First-principles data

Mg2GeO4 in Cmc21 (gap: HSE06, wavelength: 420, thickness: 500) was studied in r²SCAN with independent particles and HSE06's gap, where its spread of the onset of absorption between polarisations equals 0.41 eV, its absorption coefficient at 420 nm equals 0.00 per μm, its limiting solar efficiency of a film 500 nm thick equals 0.0 %, its electronic permittivity by independent particles equals 3.17 and its Abbe number equals 63.8. Li6Mg6GaAlP8 in F-43m (gap: own, wavelength: 1030, thickness: 500) was studied in r²SCAN with independent particles and r²SCANh's gap, where its spread of the onset of absorption between polarisations equals 0.00 eV, its absorption coefficient at 1030 nm equals 0.00 per μm, its limiting solar efficiency of a film 500 nm thick equals 9.0 % and its electronic permittivity by independent particles equals 6.38.